DFT results

| formula | symmetry | case | functional | calculated Eg^dir [eV] | lab value |
|---|---|---|---|---|---|
| In3Al5Sb7As | R3m | - | GW (G₀W₀@r²SCAN) | 0.465 | - |
| SrIn2I4 | C2/m | (100)-oriented surface, 12.2 Å thick layer | r2SCAN | 2.885 | - |
| SiH8 | I-4m2 | at 1 gigapascals | DD-RSH-CAM | 10.91 | - |
| ZnO | F-43m | +1.12% shear strain between [001] and [110] | WC | 0.583 | unstrained ZnO (zinc blende, F-43m): band gap = 3.27 eV |